DFT results

r²SCAN predicts that Mg₁₁Sr₃ (#71) has a bandwidth of hyperbolic dispersion of 0.00 eV and a mean imaginary part of the interband dielectric function from 800 to 2500 nm of 50.
PBEsol gives a neutral palladium-on-tantalum antisite defect (PdTa) in Zn₂Pd₉Ta (#123) (48-site supercell) an electronic DOS in a window of about ±0.4 eV centered on the Fermi energy of 0.822 states/eV per atom.
WC predicts that a neutral palladium-on-lithium antisite defect (PdLi) in Pd₂Li (#227) (24-site supercell) has an electronic DOS in a window of about ±0.4 eV centered on the Fermi energy of 0.625 states/eV per atom.
r²SCAN predicts that a NbPt₂/AlGaSb₂ (001) Schottky junction has an interface energy per unit area of 0.27 J/m^2.
Boltzmann equation in r2SCAN gives Al₂Au₂SrBa₂O₅ (#1) a proportion of κ_L due to wave-like phonon tunnelling at 300 K (Boltzmann equation, r2SCAN) of 30.00 %, a κ_L,max/κ_L,min at 300 K (r2SCAN, BTE) of 1.07, a lattice thermal conductivity along the least conductive direction at 300 K (BTE, r2SCAN) of 0.88 W/m-K, a r2SCAN average phonon linewidth-to-frequency ratio at 300 K of 2.7 % and an average lattice thermal conductivity at 300 K from the Boltzmann transport equation with r2SCAN of 0.91 W/m-K.
OFR2 predicts that the (100) surface of Ca2Hf3O8 (C2/m) (15.7 Å film) has a VBM depth below vacuum of 4.01 eV.
r²SCAN predicts that CsNbO₈P₂ (#14) has an energy above the convex hull of 15 meV per atom, a cohesive energy (E_coh) of 5.65 eV/atom and a density of 3.40 g/cm^3.
r²SCAN gives Rh₂NiS₂ (#72) an average volume of nickel atoms by Bader partitioning of 9.8 Å^3, an average volume of rhodium atoms by Bader partitioning of 14.2 Å^3 and an average volume of sulfur atoms by Bader partitioning of 14.6 Å^3.